Calculated properties

cesium lithium neptunium sulfide (Cs2Li2NpS4) (C2/m, No. 12)
functional: r2SCAN+rVV10
incompressibility: 37 GPa

potassium uranium tungsten oxide (K2UW2O10) (Pnma, No. 62)
functional: r²SCAN
per-atom electron population of the occupied W(5d) states: 3.1
tungsten 5d band centre (filled states only, valence band top at zero): -4.16 eV
per-atom electron population of the occupied O(2p) states: 4.7
oxygen 2p band centre (filled states only, valence band top at zero): -2.36 eV